Computed values

junction between InP and In0.625Al0.1875Ga0.1875As grown on InAs0.875P0.125(001) by HSE06 + spin-orbit coupling => conduction band offset Ec(In0.625Al0.1875Ga0.1875As) − Ec(InP) -0.219 eV, valence band offset Ev(InP) − Ev(In0.625Al0.1875Ga0.1875As) -0.242 eV, calculated bandgap of InP 1.06 eV, calculated bandgap of In0.625Al0.1875Ga0.1875As 0.595 eV
C10H8Br2CdN2 (C2/c) by r2SCAN+rVV10 => energy above the convex hull 190 meV per atom, crystal binding energy relative to isolated atoms 4.91 eV per atom, theoretical density 2.57 g/cm^3
La2AgSn (P21/m) by DFT-r2SCAN => DOS at the Fermi level (SOC included) 0.49 per eV per atom
CaMn2C2 (I4/mmm) by DFT-r2SCAN => R at λ = 450 nm 30 %, R at λ = 550 nm 40 %, R at λ = 633 nm 44 %, R at λ = 650 nm 44 %
BaO2H2 (P2_1/c), hole-type charge carriers by HSE06 + spin-orbit coupling => Seebeck coefficient S at T = 900 K and doping concentration 1e+18 cm⁻³ 819 μV/K, Seebeck coefficient S at T = 900 K and doping concentration 1e+19 cm⁻³ 621 μV/K, Seebeck coefficient S at T = 900 K and doping concentration 1e+20 cm⁻³ 423 μV/K, Seebeck coefficient S at T = 900 K and doping concentration 1e+21 cm⁻³ 230 μV/K
marcasite-type FeSe2 (Pnnm) by PBE+U => longitudinal sound speed cl 4.10 km s⁻¹, S-wave velocity VS 2.27 km s⁻¹, Debye temperature (ΘD) 266 K [measured: Debye temperature = 366 K (calorimetric, near 0 K, from T^3 law)]
yavapaiite-type BaGeP2O8 (C2/m), Al at the Ge position (AlGe), growth conditions most conducive to defect formation by r2SCAN with HSE06 band edges (remark: further charges may be stable) => formation energy in the -1 charge state with the Fermi level at the valence band maximum 2.45 eV
In2Co3Nb (P4/mmm) by DFT-r2SCAN => modulus of rigidity 66.9 GPa, elastic modulus (E) 171 GPa, ν 0.28, theoretical density 9.13 g/cm^3, bulk modulus −V(∂P/∂V) 131 GPa, A^U 0.72
crystalline Zr3WN4 on a-ZrO2, interfacial oxygen 4.5 nm⁻² by r2SCAN with HSE06 band edges (remark: a learned potential made the glass; doubtful) => p-type Schottky barrier height 3.768 eV
ZnBeSi2Sb4 (I-4) by DFT-PBEsol => elastic tensor component C13 42.01 GPa, elastic tensor component C33 94.59 GPa, elastic tensor component C44 45.67 GPa, Poisson's ratio νH in the Hill approximation 0.246, longitudinal sound speed in the polycrystalline material 4.641 km s⁻¹, isotropic aggregate VS 2.695 km s⁻¹
LaRhBi2 (P4/nmm) by r2SCAN+rVV10 => ε2 at 0.5 eV excluding the intraband (Drude) term 92, ε2 at 0.75 eV excluding the intraband (Drude) term 56, ε2 at 1 eV excluding the intraband (Drude) term 26, ε2 at 1.25 eV excluding the intraband (Drude) term 15, ε2 at 1.5 eV excluding the intraband (Drude) term 13, ε2 at 2 eV excluding the intraband (Drude) term 11
BiOI/MoSeS vdW heterojunction by r2SCAN+rVV10 with HSE06 band edges => conduction band offset Ec(BiOI) − Ec(MoSeS) -0.513 eV
P4N4Br8 (P42/n) by r2SCAN+rVV10 shifted to the HSE06 gap => absorption threshold for vertical transitions at α = 1 μm⁻¹ 4.74 eV, calculated absorption onset relative to the band gap 0.35 eV, absorption threshold for vertical transitions at α = 10 μm⁻¹ 5.28 eV, direct optical absorption coefficient α at λ = 589 nm 0.00 per μm, limiting efficiency of a 0.5-micrometre-thick solar cell based on the direct absorption spectrum 0.0 %
Sr6YRh(BO3)6 (R-3) by DFT-HSE06 => magnetic moment 0.00 μ_B/atom
Mn2GeSe4 (I-42m), at 600 K by r2SCAN+rVV10 => κL along a 1.3 W/mK, κph ∥ b 1.3 W/mK, lattice part of the thermal conductivity along c 2.3 W/mK
Ba2Ge2Te5 (Pna21), Ba vacancy, site 4a at 0.18 0.06 0.48 by r2SCAN+rVV10 with HSE06 band edges (remark: further charges may be stable) => ZPL energy for electron capture by the -1 charge state 0.72 eV, average phonon energy for electron capture in charge state -1 13 meV
peretaite (CaSb4O4(SO4)2(OH)2·2H2O) by r2SCAN+rVV10 shifted to the HSE06 gap => zero-frequency electronic refractive index 1.87, electronic part of the relative permittivity (εel) 3.50, index of refraction n for 589 nm light 1.91, optical anisotropy Δn in the long-wavelength limit 0.077, Δn at 589 nm 0.087, Abbe number 32
Hg3ZnSe2Te2 (R3m) by DFT-r2SCAN => mean atomic volume 30.8 Å^3/atom
johannsenite (MnCaSi2O6), neutral O vacancy (VO) by r2SCAN+U => vacancy-induced Δμ_tot 0.00 μ_B
Ta5Ge3 (I4/mcm) by DFT-r2SCAN => C11 397 GPa, C12 117 GPa, C13 142 GPa, C33 340 GPa, C44 118 GPa, C66 115 GPa
VCrW (I4mm) by SevenNet-l3i5 (machine-learned potential) (remark: without LO-TO splitting) => top zone-centre optical mode 256 cm^-1
MnCu3LiSe4 (P-43m) by DFT-r2SCAN => g(EF) 0.41 per eV per atom
wolframite-type MnMoO4 (P2/c) by r2SCAN+U => thermal-conductivity-weighted median phonon mean free path Λ50 at room temperature (Boltzmann transport, r2SCAN with Hubbard U) 11.5 nm, 4-phonon to total scattering rate ratio τ_4ph⁻¹/τ_tot⁻¹ for heat-carrying modes (phonon BTE, r2SCAN+U, 300 K) 5.9 %
WFe2Sr3O9 (C2/m) by r2SCAN+U => electron effective mass for density of states calculations 4.6 m_0, NC (300 K) 2.5e+20 per cm³, energy of the next same-spin conduction band above the lowest conduction band 0.13 eV, valence-band hole effective mass 1.5 m_0, hole DOS mass mdh 4.4 m_0, effective DOS Nv (T = 300 K) 2.3e+20 per cm³
Al7Ag2Yb3 (R-3m) by DFT-r2SCAN => bare Drude plasma energy 3.69 eV, minimum unscreened ħω_p over polarizations 2.73 eV, lowest plasmon energy 13.93 eV, plasmonic quality factor −ε1/ε2 at 633 nm 0.03, solar absorptivity of the opaque material 37 %, T_vis of a 10 nm film 19 %
Y(SH)2I (P21/m) by r2SCAN+rVV10 => formation energy from the elements -1.14 eV per atom
Ni8ScY3 (R3m) by DFT-r2SCAN => mean atomic volume 14.6 Å^3/atom
Zr3AsN (Cmcm) by DFT-r2SCAN => PDOS(EF) of zirconium 4d orbitals per eV per atom of Zr 0.43, PDOS(EF) of arsenic 4s orbitals per eV per atom of As 0.008, PDOS(EF) of arsenic 4p orbitals per eV per atom of As 0.074, PDOS(EF) of nitrogen 2p orbitals per eV per atom of N 0.057
HoPd2Ge2 (I4/mmm), neutral Pd vacancy, Pd-rich by DFT-r2SCAN => unrelaxed formation energy E_f 1.49 eV, change in total magnetic moment excluding 4f moments 0.0 μ_B
AlZn2AgSe4 (I-42m), Zn-on-Ag antisite (ZnAg), growth conditions most conducive to defect formation by r2SCAN with HSE06 band edges => formation energy in the +1 charge state with the Fermi level at the valence band maximum -0.91 eV, formation energy in the 0 charge state with the Fermi level at the valence band maximum 1.27 eV
NiBi2 (C2/m), at 1.5 GPa by PET-OMAD-S (machine-learned potential) => minimum optical phonon frequency ω_min at the Γ point (imaginary modes negative) 56.01 cm^-1
Ba2Ag4SnGe3 (P-4m2) by DFT-r2SCAN => theoretical density 7.21 g/cm^3